orthorhombic LaScO3 [Pnma]
functional: PBE0
formation energy: -3.7 eV/atom

inverse spinel NiAl<sub>2</sub>O<sub>4</sub> [Imma]
functional: r²SCAN+U
formation energy: -2.8 eV/atom
experiment: NiAl2O4 (Fd-3m): formation enthalpy = -459.25 kcal/mol (298 K)

Ba3Mn3O7 [Cc]
functional: r²SCAN
formation energy: -2.5 eV/atom

BeAs [I-4m2]
functional: r²SCAN
formation energy: 0.0 eV/atom

BaGa<sub>2</sub>GeSe<sub>6</sub> [P1]
functional: HSE
formation energy: -1.0 eV/atom

Rb2TiSb2Se6 [C2/m]
functional: r²SCAN+rVV10
formation energy: -0.9 eV/atom

ordered BaS<sub>0.25</sub>Se<sub>0.75</sub> [Pmmm]
functional: WC
formation energy: -2.1 eV/atom

gold copper sulfide (AuCuS) [Cmcm]
functional: HSE
formation energy: -0.2 eV/atom

intermetallic HfTiRh [P4/nmm]
functional: r²SCAN
formation energy: -0.6 eV/atom

rhenium boride (Re<sub>3</sub>B) [Cmcm]
functional: PBE+D3
formation energy: -0.2 eV/atom

Ni6ZnP3 [Cmc21]
functional: r²SCAN
formation energy: -0.4 eV/atom

KSb2O4(PO4) [C2/c]
functional: r²SCAN
formation energy: -1.9 eV/atom

magnesium manganese oxide (Mg<sub>8</sub>Mn<sub>3</sub>O<sub>11</sub>) [R-3m]
functional: r²SCAN+U
formation energy: -2.7 eV/atom

intermetallic CaLaIrNi [Amm2]
functional: PET-OMat-S (machine-learned potential)
formation energy: -0.4 eV/atom

barium cobalt germanide (BaCo<sub>2</sub>Ge) [P6<sub>3</sub>/mmc]
functional: SevenNet-l3i5 (machine-learned potential)
formation energy: -0.3 eV/atom

AlSb [F-43m]
functional: HSE06+D3
formation energy: -0.2 eV/atom
experiment: formation enthalpy = -50.2 kJ/mol